1T-NbSe₂ was studied in LDA (VWN) (remark: doubtful: it includes the strain energy of another functional's geometry), where its E − E_2H equals 22.77 meV per atom.